Simulation summary

| crystal | symmetry | functional | result |
|---|---|---|---|
| InAu₂Y₂ | #127 | r²SCAN | superconducting gap Δ 0.19 meV; relative spread of the superconducting gap 73 %; London penetration length 62 nm; coherence length in the superconducting state 320 nm; γ (with electron-phonon mass enhancement) 13 mJ/(K² mol of formula units); N(E_F) for both spins 0.70 per eV per atom |
| NiScSi | #62 | r²SCAN | superconducting gap Δ 0.022 meV; London penetration length 68 nm; coherence length in the superconducting state 2700 nm; γ (with electron-phonon mass enhancement) 4.2 mJ/(K² mol of formula units); N(E_F) for both spins 0.43 per eV per atom; plasma energy ħω_p 3.4 eV |
| δ-SnAu | #194 | PBEsol + SOC | superconducting gap Δ 0.073 meV; London penetration length 34 nm; coherence length in the superconducting state 2200 nm; γ (with electron-phonon mass enhancement) 2.4 mJ/(K² mol of formula units); N(E_F) for both spins 0.34 per eV per atom; plasma energy ħω_p 7.0 eV |
| Ti₃SiC | #63 | r²SCAN | superconducting gap Δ 0.071 meV; London penetration length 60 nm; coherence length in the superconducting state 730 nm; γ (with electron-phonon mass enhancement) 11 mJ/(K² mol of formula units); N(E_F) for both spins 0.64 per eV per atom; plasma energy ħω_p 3.9 eV |
| Tl₂Pd₃S₂ | #166 | r²SCAN | superconducting gap Δ 0.042 meV; London penetration length 82 nm; coherence length in the superconducting state 1300 nm; γ (with electron-phonon mass enhancement) 11 mJ/(K² mol of formula units); N(E_F) for both spins 0.46 per eV per atom; plasma energy ħω_p 2.9 eV |
| ZrCuSn2 | P4/nmm | r²SCAN | superconducting gap Δ 0.13 meV; London penetration length 54 nm; coherence length in the superconducting state 590 nm; γ (with electron-phonon mass enhancement) 6.8 mJ/(K² mol of formula units); N(E_F) for both spins 0.48 per eV per atom; plasma energy ħω_p 4.5 eV |
| ZnPdY | #189 | r²SCAN | superconducting gap Δ 0.41 meV; relative spread of the superconducting gap 28 %; London penetration length 67 nm; coherence length in the superconducting state 120 nm; γ (with electron-phonon mass enhancement) 8.9 mJ/(K² mol of formula units); N(E_F) for both spins 0.75 per eV per atom |
| 1T-Nb₂CS₂ | - | r²SCAN | superconducting gap Δ 1.4 meV; relative spread of the superconducting gap 38 %; London penetration length 71 nm; coherence length in the superconducting state 46 nm; γ (with electron-phonon mass enhancement) 6.5 mJ/(K² mol of formula units); N(E_F) for both spins 0.29 per eV per atom |
| Bi₂AuPd | #164 | PBEsol + SOC | superconducting gap Δ 0.068 meV; London penetration length 44 nm; coherence length in the superconducting state 1700 nm; γ (with electron-phonon mass enhancement) 5.6 mJ/(K² mol of formula units); N(E_F) for both spins 0.40 per eV per atom; plasma energy ħω_p 5.4 eV |
| LuB₂C₂ | #127 | r²SCAN | superconducting gap Δ 0.66 meV; relative spread of the superconducting gap 31 %; London penetration length 47 nm; coherence length in the superconducting state 160 nm; γ (with electron-phonon mass enhancement) 2.9 mJ/(K² mol of formula units); N(E_F) for both spins 0.16 per eV per atom |
| BaAuZn2Ge | I4mm | r²SCAN | superconducting gap Δ 0.073 meV; London penetration length 49 nm; coherence length in the superconducting state 1500 nm; γ (with electron-phonon mass enhancement) 5.7 mJ/(K² mol of formula units); N(E_F) for both spins 0.33 per eV per atom; plasma energy ħω_p 4.9 eV |
| AgLaCaSi₃ | #69 | r²SCAN | superconducting gap Δ 0.22 meV; relative spread of the superconducting gap 41 %; London penetration length 79 nm; coherence length in the superconducting state 270 nm; γ (with electron-phonon mass enhancement) 8.9 mJ/(K² mol of formula units); N(E_F) for both spins 0.41 per eV per atom |
| cubic Laves phase Rh₂Ca | - | r²SCAN | superconducting gap Δ 3.3 meV; relative spread of the superconducting gap 19 %; London penetration length 68 nm; coherence length in the superconducting state 8.2 nm; γ (with electron-phonon mass enhancement) 24 mJ/(K² mol of formula units); N(E_F) for both spins 1.21 per eV per atom |
| Zr₃P | #86 | GGA-PBEsol | superconducting gap Δ 0.15 meV; relative spread of the superconducting gap 31 %; London penetration length 140 nm; coherence length in the superconducting state 160 nm; γ (with electron-phonon mass enhancement) 11 mJ/(K² mol of formula units); N(E_F) for both spins 0.79 per eV per atom |